Simulation summary

We ran r²SCAN on V5MoFe4 intermetallic (space group P4/mmm, #123) and found that its plasma energy is 4.23 eV, its Fermi-surface rms average of vF is 3.58 ×10⁵ m/s, its bulk resistivity × electron mean free path is 10.6 ×10⁻¹⁶ Ω m², its smallest intraband plasma frequency is 3.22 eV, its ħω_p (max) is 4.65 eV and its resistivity × MFP along the best axis is 8.95 ×10⁻¹⁶ Ω m². When La6RhAg5 intermetallic (space group Cmmm, #65) is calculated with r²SCAN, the plasma energy is 3.64 eV, the Fermi-surface rms average of vF is 3.88 ×10⁵ m/s, the bulk resistivity × electron mean free path is 15.5 ×10⁻¹⁶ Ω m², the smallest intraband plasma frequency is 3.23 eV, the ħω_p (max) is 4.02 eV and the resistivity × MFP along the best axis is 12.8 ×10⁻¹⁶ Ω m². When the barium rhodium silicide Ba3Rh7Si2 (space group R-3m, #166) is calculated with r²SCAN, the plasma energy is 2.63 eV, the Fermi-surface rms average of vF is 3.00 ×10⁵ m/s, the bulk resistivity × electron mean free path is 23.4 ×10⁻¹⁶ Ω m², the smallest intraband plasma frequency is 2.58 eV, the ħω_p (max) is 2.72 eV and the resistivity × MFP along the best axis is 22.0 ×10⁻¹⁶ Ω m². We ran r²SCAN on Mg8PtAg2 intermetallic (space group C2/m, #12) and found that its plasma energy is 5.97 eV, its Fermi-surface rms average of vF is 8.99 ×10⁵ m/s, its bulk resistivity × electron mean free path is 13.2 ×10⁻¹⁶ Ω m², its smallest intraband plasma frequency is 5.22 eV, its ħω_p (max) is 6.35 eV and its resistivity × MFP along the best axis is 12.0 ×10⁻¹⁶ Ω m². We ran r²SCAN on the titanium molybdenum phosphide Ti2MoP2 (space group P4/mbm, #127) and found that its plasma energy is 4.43 eV, its Fermi-surface rms average of vF is 4.60 ×10⁵ m/s, its bulk resistivity × electron mean free path is 11.9 ×10⁻¹⁶ Ω m², its smallest intraband plasma frequency is 4.30 eV, its ħω_p (max) is 4.68 eV and its resistivity × MFP along the best axis is 9.91 ×10⁻¹⁶ Ω m². We ran r²SCAN on ordered Ta0.875Nb0.125 (space group I4/mmm, #139) and found that its plasma energy is 7.74 eV, its Fermi-surface rms average of vF is 5.77 ×10⁵ m/s, its bulk resistivity × electron mean free path is 4.95 ×10⁻¹⁶ Ω m², its smallest intraband plasma frequency is 7.26 eV, its ħω_p (max) is 7.97 eV and its resistivity × MFP along the best axis is 4.61 ×10⁻¹⁶ Ω m². We ran r²SCAN+U on Pu2BrCl4 (space group R-3m, #166) and found that its plasma energy is 0.44 eV, its Fermi-surface rms average of vF is 0.40 ×10⁵ m/s, its bulk resistivity × electron mean free path is 107 ×10⁻¹⁶ Ω m², its smallest intraband plasma frequency is 0.33 eV, its ħω_p (max) is 0.61 eV and its resistivity × MFP along the best axis is 56.9 ×10⁻¹⁶ Ω m². When LaY3Mg intermetallic (space group C2/m, #12) is calculated with r²SCAN, the plasma energy is 1.46 eV, the Fermi-surface rms average of vF is 1.76 ×10⁵ m/s, the bulk resistivity × electron mean free path is 44.1 ×10⁻¹⁶ Ω m², the smallest intraband plasma frequency is 0.95 eV, the ħω_p (max) is 2.08 eV and the resistivity × MFP along the best axis is 23.2 ×10⁻¹⁶ Ω m². We ran r²SCAN on the calcium chromium zirconium nitride CaCrZr2N4 (space group Cmcm, #63) and found that its plasma energy is 2.18 eV, its Fermi-surface rms average of vF is 2.82 ×10⁵ m/s, its bulk resistivity × electron mean free path is 31.3 ×10⁻¹⁶ Ω m², its smallest intraband plasma frequency is 0.73 eV, its ħω_p (max) is 3.26 eV and its resistivity × MFP along the best axis is 14.3 ×10⁻¹⁶ Ω m². We ran r²SCAN on La5YMg4 (space group P4/mmm) and found that its plasma energy is 2.62 eV, its Fermi-surface rms average of vF is 3.16 ×10⁵ m/s, its bulk resistivity × electron mean free path is 25.1 ×10⁻¹⁶ Ω m², its smallest intraband plasma frequency is 1.41 eV, its ħω_p (max) is 3.05 eV and its resistivity × MFP along the best axis is 18.6 ×10⁻¹⁶ Ω m². When the yttrium aluminum germanide Y5Al2Ge (space group I4/mcm, #140) is calculated with r²SCAN, the plasma energy is 1.85 eV, the Fermi-surface rms average of vF is 2.21 ×10⁵ m/s, the bulk resistivity × electron mean free path is 34.5 ×10⁻¹⁶ Ω m², the smallest intraband plasma frequency is 1.56 eV, the ħω_p (max) is 1.97 eV and the resistivity × MFP along the best axis is 30.3 ×10⁻¹⁶ Ω m². We ran r²SCAN on MgNiIr2 intermetallic (space group C2/m, #12) and found that its plasma energy is 4.89 eV, its Fermi-surface rms average of vF is 3.86 ×10⁵ m/s, its bulk resistivity × electron mean free path is 9.65 ×10⁻¹⁶ Ω m², its smallest intraband plasma frequency is 2.93 eV, its ħω_p (max) is 6.23 eV and its resistivity × MFP along the best axis is 6.55 ×10⁻¹⁶ Ω m². When Ni4Pd5Cu intermetallic (space group P4/mmm, #123) is calculated with r²SCAN, the plasma energy is 6.03 eV, the Fermi-surface rms average of vF is 4.04 ×10⁵ m/s, the bulk resistivity × electron mean free path is 7.62 ×10⁻¹⁶ Ω m², the smallest intraband plasma frequency is 5.47 eV, the ħω_p (max) is 6.29 eV and the resistivity × MFP along the best axis is 6.29 ×10⁻¹⁶ Ω m². When the magnesium chromium selenide MgCr4Se8 (space group F-43m, #216) is calculated with r²SCAN, the plasma energy is 0.68 eV, the Fermi-surface rms average of vF is 1.75 ×10⁵ m/s, the bulk resistivity × electron mean free path is 262 ×10⁻¹⁶ Ω m² and the spin polarisation of the current is 86 %. We ran r²SCAN on Ca8Rh2Ag (space group Cm) and found that its plasma energy is 2.34 eV, its Fermi-surface rms average of vF is 3.34 ×10⁵ m/s, its bulk resistivity × electron mean free path is 32.1 ×10⁻¹⁶ Ω m², its smallest intraband plasma frequency is 2.21 eV, its ħω_p (max) is 2.55 eV and its resistivity × MFP along the best axis is 26.5 ×10⁻¹⁶ Ω m². When YHfPt intermetallic (space group P4/nmm, #129) is calculated with r²SCAN, the plasma energy is 3.31 eV, the Fermi-surface rms average of vF is 3.20 ×10⁵ m/s, the bulk resistivity × electron mean free path is 15.4 ×10⁻¹⁶ Ω m², the smallest intraband plasma frequency is 3.00 eV, the ħω_p (max) is 3.46 eV and the resistivity × MFP along the best axis is 15.1 ×10⁻¹⁶ Ω m². We ran r²SCAN on the silver manganese gallium sulfide Ag2MnGaS4 (space group I-4, #82) and found that its plasma energy is 1.88 eV, its Fermi-surface rms average of vF is 2.47 ×10⁵ m/s, its bulk resistivity × electron mean free path is 41.1 ×10⁻¹⁶ Ω m², its smallest intraband plasma frequency is 1.84 eV, its ħω_p (max) is 1.90 eV and its resistivity × MFP along the best axis is 38.3 ×10⁻¹⁶ Ω m². We ran r²SCAN on ZrMo2Mn9 (space group Cm) and found that its plasma energy is 1.68 eV, its Fermi-surface rms average of vF is 1.56 ×10⁵ m/s, its bulk resistivity × electron mean free path is 29.5 ×10⁻¹⁶ Ω m², its smallest intraband plasma frequency is 1.31 eV, its ħω_p (max) is 1.94 eV and its resistivity × MFP along the best axis is 22.4 ×10⁻¹⁶ Ω m². We ran r²SCAN on Zn2Al3 intermetallic (space group C2/m, #12) and found that its plasma energy is 9.19 eV, its Fermi-surface rms average of vF is 12.1 ×10⁵ m/s, its bulk resistivity × electron mean free path is 7.61 ×10⁻¹⁶ Ω m², its smallest intraband plasma frequency is 8.36 eV, its ħω_p (max) is 10.24 eV and its resistivity × MFP along the best axis is 6.51 ×10⁻¹⁶ Ω m². When Ni9IrPt2 (space group P4/mmm) is calculated with r²SCAN, the plasma energy is 5.81 eV, the Fermi-surface rms average of vF is 3.55 ×10⁵ m/s, the bulk resistivity × electron mean free path is 7.30 ×10⁻¹⁶ Ω m², the smallest intraband plasma frequency is 5.54 eV, the ħω_p (max) is 5.94 eV and the resistivity × MFP along the best axis is 6.62 ×10⁻¹⁶ Ω m². We ran r²SCAN on the nickel rhodium germanide Ni12RhGe3 (space group P4/mmm, #123) and found that its plasma energy is 2.66 eV, its Fermi-surface rms average of vF is 1.99 ×10⁵ m/s, its bulk resistivity × electron mean free path is 17.1 ×10⁻¹⁶ Ω m², its smallest intraband plasma frequency is 2.14 eV, its ħω_p (max) is 2.88 eV and its resistivity × MFP along the best axis is 14.9 ×10⁻¹⁶ Ω m². When Co2AgZn9 intermetallic (space group P4/mmm, #123) is calculated with r²SCAN, the plasma energy is 2.77 eV, the Fermi-surface rms average of vF is 3.82 ×10⁵ m/s, the bulk resistivity × electron mean free path is 28.2 ×10⁻¹⁶ Ω m², the smallest intraband plasma frequency is 2.20 eV, the ħω_p (max) is 3.02 eV and the resistivity × MFP along the best axis is 24.7 ×10⁻¹⁶ Ω m². We ran r²SCAN on Ta2Nb5V (space group I4/mmm) and found that its plasma energy is 4.70 eV, its Fermi-surface rms average of vF is 3.43 ×10⁵ m/s, its bulk resistivity × electron mean free path is 8.62 ×10⁻¹⁶ Ω m², its smallest intraband plasma frequency is 4.47 eV, its ħω_p (max) is 5.14 eV and its resistivity × MFP along the best axis is 7.51 ×10⁻¹⁶ Ω m². When Ti6NiP2 (space group P-62m) is calculated with r²SCAN, the plasma energy is 3.08 eV, the Fermi-surface rms average of vF is 2.55 ×10⁵ m/s, the bulk resistivity × electron mean free path is 13.7 ×10⁻¹⁶ Ω m², the smallest intraband plasma frequency is 1.98 eV, the ħω_p (max) is 4.55 eV and the resistivity × MFP along the best axis is 6.49 ×10⁻¹⁶ Ω m². We ran r²SCAN on the zirconium indium carbide Zr6InC (space group R-3, #148) and found that its plasma energy is 2.05 eV, its Fermi-surface rms average of vF is 2.46 ×10⁵ m/s, its bulk resistivity × electron mean free path is 30.9 ×10⁻¹⁶ Ω m², its smallest intraband plasma frequency is 2.01 eV, its ħω_p (max) is 2.14 eV and its resistivity × MFP along the best axis is 28.9 ×10⁻¹⁶ Ω m². When Ti2Pd4Pt intermetallic (space group C2/m, #12) is calculated with r²SCAN, the plasma energy is 3.37 eV, the Fermi-surface rms average of vF is 3.95 ×10⁵ m/s, the bulk resistivity × electron mean free path is 18.5 ×10⁻¹⁶ Ω m², the smallest intraband plasma frequency is 2.86 eV, the ħω_p (max) is 3.63 eV and the resistivity × MFP along the best axis is 16.7 ×10⁻¹⁶ Ω m². When the zirconium tungsten antimonide Zr10WSb5 (space group I422, #97) is calculated with r²SCAN, the plasma energy is 2.27 eV, the Fermi-surface rms average of vF is 2.37 ×10⁵ m/s, the bulk resistivity × electron mean free path is 24.5 ×10⁻¹⁶ Ω m², the smallest intraband plasma frequency is 1.48 eV, the ħω_p (max) is 3.33 eV and the resistivity × MFP along the best axis is 11.9 ×10⁻¹⁶ Ω m². We ran r²SCAN on Mg2NiIn8 intermetallic (space group P4/mmm, #123) and found that its plasma energy is 6.73 eV, its Fermi-surface rms average of vF is 9.73 ×10⁵ m/s, its bulk resistivity × electron mean free path is 11.4 ×10⁻¹⁶ Ω m², its smallest intraband plasma frequency is 6.05 eV, its ħω_p (max) is 7.05 eV and its resistivity × MFP along the best axis is 10.7 ×10⁻¹⁶ Ω m². We ran r²SCAN on LaAu4Sn12 intermetallic (space group Im-3, #204) and found that its plasma energy is 2.74 eV, its Fermi-surface rms average of vF is 5.11 ×10⁵ m/s and its bulk resistivity × electron mean free path is 37.0 ×10⁻¹⁶ Ω m². We ran r²SCAN on IrCuZn2 intermetallic (space group Cmmm, #65) and found that its plasma energy is 6.57 eV, its Fermi-surface rms average of vF is 9.52 ×10⁵ m/s, its bulk resistivity × electron mean free path is 11.0 ×10⁻¹⁶ Ω m², its smallest intraband plasma frequency is 4.89 eV, its ħω_p (max) is 7.87 eV and its resistivity × MFP along the best axis is 7.76 ×10⁻¹⁶ Ω m². We ran r²SCAN on Ta3Mn4Al intermetallic (space group P4/mmm, #123) and found that its plasma energy is 3.55 eV, its Fermi-surface rms average of vF is 4.57 ×10⁵ m/s, its bulk resistivity × electron mean free path is 19.3 ×10⁻¹⁶ Ω m², its smallest intraband plasma frequency is 1.63 eV, its ħω_p (max) is 4.20 eV and its resistivity × MFP along the best axis is 14.2 ×10⁻¹⁶ Ω m². When the rubidium manganese technetium oxide RbMnTc2O8 (space group P-3, #147) is calculated with r²SCAN, the plasma energy is 0.82 eV, the Fermi-surface rms average of vF is 0.97 ×10⁵ m/s, the bulk resistivity × electron mean free path is 77.0 ×10⁻¹⁶ Ω m², the smallest intraband plasma frequency is 0.54 eV, the ħω_p (max) is 0.93 eV and the resistivity × MFP along the best axis is 63.3 ×10⁻¹⁶ Ω m².